DFT results

r²SCAN+rVV10 shifted to the HSE06 gap run on Sn2SiS4 (space group P21/c) finished: calculated blueshift of the absorption onset from the bandgap = 0.19 eV, direct absorption onset at α = 10 μm⁻¹ = 3.15 eV, α_dir(589 nm) = 0.00 per μm, limiting efficiency of a 0.5-micrometre-thick solar cell based on the direct absorption spectrum = 7.2 %
EAM (force field) run on Mo2Co3Cu (space group P-6m2) finished: shear modulus (VRH average) = 15.23 GPa, E_Hill = 44.00 GPa, C11 = 151.5 GPa, C12 = 150.8 GPa, C13 = 84.12 GPa, C33 = 251.1 GPa